Calculated properties

compound & space group & method & result \\
\hline
Na$_4$CP$_2$O$_7$·2H$_2$O & P$\bar{4}$, tetragonal & r²SCAN+rVV10 & bulk/shear modulus ratio 1.91; longitudinal elastic wave velocity (v$_l$) 5.51 km/s; transverse elastic wave velocity v$_t$ 3.06 km/s; average sound velocity 3.41 km/s; Debye temperature θ$_D$ 454 K; κ$_L$,min 1.3 W/(m K) \\
Hf$_2$NbSb & P4/mmm, tetragonal & r²SCAN & heat of formation -0.38 eV per atom \\